{"compound": "CrMo3", "space_group": "Immm", "system": "biaxially strained by +1% in the (001) plane", "method": "r2SCAN meta-GGA", "maximum first-shell bond length around molybdenum [Å]": 2.700, "lattice strain perpendicular to the (001) planes [%]": -0.975}